Computed values

ZnPd2Cu in Fm-3m | AM05 | lowest zone-center optical phonon frequency (negative if imaginary) 163.1 cm-1
kesterite-type Cu2ZnSnSe4, -1% uniaxial strain along [001] | r²SCAN | lowest zone-center optical phonon frequency (negative if imaginary) 60.32 cm-1 | average κL at 300 K 7.031 W m-1 K-1 | 300 K lattice thermal conductivity (LTC) transverse to the c axis 6.970 W m-1 K-1 | κL along the c axis at 300 K 7.153 W m-1 K-1 | average lattice thermal conductivity of the isotopically pure crystal at 300 K 7.102 W m-1 K-1; vs measured: unstrained Cu2ZnSnSe4 (I-4): thermal conductivity = 3.2 W/(m K)
tetragonal Co2FeAl in P4/mmm, #123 | PET-OMat-S (machine-learned potential) | lowest zone-center optical phonon frequency (negative if imaginary) 157.3 cm-1
Fe5SiAs in P4/mmm, -1% biaxial strain in the (001) plane | PBEsol | lowest zone-center optical phonon frequency (negative if imaginary) 110.3 cm-1
cubic LiTiRhPb in F-43m, #216 | PBEsol | lowest zone-center optical phonon frequency (negative if imaginary) 164.6 cm-1 | direction-averaged optical dielectric constant 22.76 | mean long-wavelength refractive index 4.770 | optical birefringence (extraordinary minus ordinary) 0.000
tetragonal Hf3NbC2N2 in P4mm, #99 | MACE-MPA-0 (machine-learned potential) | lowest zone-center optical phonon frequency (negative if imaginary) 86.69 cm-1
tetragonal ordered Mg0.5Zn0.5Te in I-42d, #122, +1% biaxial strain in the (110) plane | HSEsol+SOC | lowest zone-center optical phonon frequency (negative if imaginary) 56.33 cm-1
trigonal As5P3 in P3m1, #156, +2% uniaxial strain along [11-20] | r²SCAN+D3(BJ) | lowest zone-center optical phonon frequency (negative if imaginary) 82.61 cm-1
rhombohedral HfZrSiP in R3m, #160 | PBEsol | lowest zone-center optical phonon frequency (negative if imaginary) 147.5 cm-1 | ab-plane electron-phonon resistivity at 300 K 73.59 μΩ cm | phonon-limited resistivity along the c axis at 300 K 46.32 μΩ cm | λ 0.699 | electronic MFP λe (T = 300 K) 2.362 nm
InAsS in P21/m, +0.8% uniaxial strain along [100] | r²SCAN | lowest zone-center optical phonon frequency (negative if imaginary) 25.88 cm-1
tetragonal RuCo3Al4 in P4/mmm, #123 | PET-OMat-S (machine-learned potential) | lowest zone-center optical phonon frequency (negative if imaginary) 115.0 cm-1
orthorhombic Y2PdGa in Amm2, #38 | MACE-MPA-0 (machine-learned potential) | lowest zone-center optical phonon frequency (negative if imaginary) 91.73 cm-1
tetragonal Zr8Pt2AgAu in I4/mmm, #139 | EAM (force field) | lowest zone-center optical phonon frequency (negative if imaginary) 52.94 cm-1
tetragonal ordered Rh2NiAl0.5In2.5 in I4/mmm, #139, on the lattice of Co4Ni2AlIn5 | MACE-MPA-0 (machine-learned potential) | lowest zone-center optical phonon frequency (negative if imaginary) 86.63 cm-1
monoclinic ZrV2TaN4 in P2/m, #10 | SevenNet-0 (machine-learned potential) | lowest zone-center optical phonon frequency (negative if imaginary) -164.3 cm-1
hexagonal LiCuS in P63/mmc, #194 | r²SCAN | lowest zone-center optical phonon frequency (negative if imaginary) 52.74 cm-1
monoclinic Cd2Sn2As2BiSb in C2, #5, -1.2% uniaxial strain along [100] | PBEsol | lowest zone-center optical phonon frequency (negative if imaginary) 28.83 cm-1
Nb2AlC in R3m | PET-OMat-S (machine-learned potential) | lowest zone-center optical phonon frequency (negative if imaginary) 176.3 cm-1
Sm2Cu2In in Cmmm | MACE-MPA-0 (machine-learned potential) | lowest zone-center optical phonon frequency (negative if imaginary) 67.00 cm-1
α-FeSi2, -0.8% biaxial strain in the (001) plane | HSE06 | lowest zone-center optical phonon frequency (negative if imaginary) 235.8 cm-1
cubic Ni4TiGe3 in Im-3m, #229 | PET-OMat-S (machine-learned potential) | lowest zone-center optical phonon frequency (negative if imaginary) -52.33 cm-1
TiMo5Si4 in P4/mmm | MACE-MPA-0 (machine-learned potential) | lowest zone-center optical phonon frequency (negative if imaginary) 52.64 cm-1
tetragonal InGa6As7 in I-4m2, #119 | GFN1-xTB (tight binding) | lowest zone-center optical phonon frequency (negative if imaginary) 26.52 cm-1
tetragonal GeSe2 in I-42d, #122, +1.5% biaxial strain in the (110) plane | r²SCAN | lowest zone-center optical phonon frequency (negative if imaginary) 54.84 cm-1 | direction-averaged optical dielectric constant 6.462 | mean long-wavelength refractive index 2.542; vs measured: unstrained GeSe2 (phase not stated): refractive index = 2.65 (at 589 nm, least principal value)